First-principles data

Compound; Symmetry; Theory; Result
Hf6C3ON2; C2/m, no. 12; r2SCAN; ρλ along the worst axis 20.3 ×10⁻¹⁶ Ω m²
AlB2-type ZrB2; P6/mmm; r2SCAN; ρλ along the worst axis 24.2 ×10⁻¹⁶ Ω m²
TiAs; P6_3/mmc, no. 194; r2SCAN; ρλ along the worst axis 30.1 ×10⁻¹⁶ Ω m²
TiPdAg; P4/nmm, no. 129; r2SCAN; ρλ along the worst axis 24.1 ×10⁻¹⁶ Ω m²
Mg4RhPdGe2; P-6m2; r2SCAN; ρλ along the worst axis 503 ×10⁻¹⁶ Ω m²
Ca2PdIn; R3m, no. 160; r²SCAN+rVV10; ρλ along the worst axis 38.1 ×10⁻¹⁶ Ω m²
La2NiPd; P21/m; r2SCAN; ρλ along the worst axis 17.5 ×10⁻¹⁶ Ω m²
La2RhBi4; P-4m2, no. 115; r²SCAN+rVV10; ρλ along the worst axis 136 ×10⁻¹⁶ Ω m²
LaPtSb; P6_3/mmc, no. 194; r²SCAN+rVV10; ρλ along the worst axis 68.6 ×10⁻¹⁶ Ω m²
Co5GaAl2B2; P4/mbm, no. 127; r2SCAN; ρλ along the worst axis 68.4 ×10⁻¹⁶ Ω m²
Rh6Zn5Al; Cmmm; r2SCAN; ρλ along the worst axis 9.81 ×10⁻¹⁶ Ω m²
Sc3CoSn; P63/mmc; r2SCAN; ρλ along the worst axis 63.1 ×10⁻¹⁶ Ω m²
VRhIr6; P4/mmm, no. 123; r2SCAN; ρλ along the worst axis 6.64 ×10⁻¹⁶ Ω m²
Ba2Sr2Pt; C2/m, no. 12; r²SCAN+rVV10; ρλ along the worst axis 58.6 ×10⁻¹⁶ Ω m²
Ca2ZnIn2; C2/m, no. 12; r2SCAN; ρλ along the worst axis 27.4 ×10⁻¹⁶ Ω m²
CaY5Mg4; P4/mmm; r2SCAN; "ρλ along the worst axis 54.7 ×10⁻¹⁶ Ω m²; spin polarisation of the current -10 %"